DFT results

crystal  symmetry  method  remark  formation energy [eV per atom]  measured
CeK2N4Np  P2/m  r2SCAN  -  -1.08  -
Al7As9Ga2  P3m1  r²SCAN+rVV10  -  -0.57  -
CdZnSnO4  Pmma  MS2  doubtful: it includes the strain energy of another functional's geometry  -1.54  -
GaMn4Si4Zn3  Amm2  HSE06  doubtful  0.01  -
ReV  P21/m  PBEsol  -  -0.27  -
CCrInV  P-3m1  r2SCAN  -  -0.23  -
AlGa2Ti2  P4/m  r²SCAN+rVV10  -  -0.51  -
KAg3Sn4Si6As12  R3m  r²SCAN+rVV10  -  -0.14  -
BaZnMnSe3  Cmcm  r²SCAN+rVV10  -  -1.35  -
IrLaSi  P4/nmm  r²SCAN+rVV10  -  -1.00  -
ClFr2H  R-3m  r2SCAN  -  -1.17  -
Cl4CsOTa  C2  r²SCAN+rVV10  -  -2.20  -
RbSbSr  P4/nmm  PBEsol  -  -0.76  -
Cu3LaO6Y2  C2/m  HSE06  -  -2.54  -
alpha-antimony(III,V) oxide  -  rVV10  -  -1.46  formation enthalpy -907.5 kJ/mol for Sb2O4, or -1.568 eV/atom (cervantite, 298.15 K)
GaO5V2  C2/c  r²SCAN+U  -  -2.29  -